PbSnSSe (space group Pm), neutral Pb-on-Sn antisite (next to 3 Se), 32-atom cell
functional: r2SCAN+rVV10
average nearest-neighbor outward relaxation at the defect site: 0.071 Å
largest atomic shift in the host crystal: 0.072 Å

GaZn₂Rh (space group P4/mmm), neutral Rh-on-Zn antisite defect (Rh_Zn), supercell of 32 atoms
functional: DFT (r2SCAN)
average nearest-neighbor outward relaxation at the defect site: 0.000 Å
largest atomic shift in the host crystal: 0.229 Å

Al₂Co₈MoNb (space group P3m1), neutral Co monovacancy (V_Co) (site 1 of 4), supercell of 36 atoms
functional: DFT (r2SCAN)
average nearest-neighbor outward relaxation at the defect site: -0.198 Å
largest atomic shift in the host crystal: 0.223 Å

Y₂H₂ClI₃ (space group P3m1), neutral Y monovacancy (V_Y) (site 1 of 2), supercell of 32 atoms
functional: r2SCAN+D3(BJ)
average nearest-neighbor outward relaxation at the defect site: 0.335 Å
largest atomic shift in the host crystal: 0.336 Å

Zn₃Cd₂Mg₃O₈ (space group P3m1), neutral Zn-on-Cd antisite defect (Zn_Cd) (site 1 of 2), supercell of 64 atoms
functional: hybrid DFT (HSE06)
average nearest-neighbor outward relaxation at the defect site: -0.166 Å
largest atomic shift in the host crystal: 0.207 Å

Co₄B₃ (space group C2/c), neutral Co monovacancy (V_Co) (site 1 of 2), supercell of 42 atoms
functional: DFT (r2SCAN)
average nearest-neighbor outward relaxation at the defect site: -0.035 Å
largest atomic shift in the host crystal: 0.112 Å

In3GaAl3P7 (space group Imm2), neutral In vacancy (site 3 of 3), 28-atom cell
functional: DFT (r2SCAN)
average nearest-neighbor outward relaxation at the defect site: -0.096 Å
largest atomic shift in the host crystal: 0.105 Å

Sc4InGeC2 (space group P-6m2), neutral Ge-on-C antisite, 32-atom cell
functional: DFT (r2SCAN)
average nearest-neighbor outward relaxation at the defect site: 0.201 Å
largest atomic shift in the host crystal: 0.244 Å

AlPd₆Fe (space group P4/mmm), neutral Pd-on-Al antisite defect (Pd_Al), supercell of 32 atoms
functional: DFT (r2SCAN)
average nearest-neighbor outward relaxation at the defect site: 0.035 Å
largest atomic shift in the host crystal: 0.043 Å